Calculated properties

Ti3Ca2O8 (C2/m, #12), gap: HSE06, wavelength: 589, thickness: 500 by r²SCAN with independent particles and HSE06's gap → difference in optical absorption threshold between polarizations 0.05 eV, absorption coefficient at 589 nm 0.00 per μm, theoretical maximum solar cell efficiency for a film 500 nm thick 0.0 %, high-frequency dielectric constant ε∞ in the independent-particle approximation 4.26, Abbe value 26.3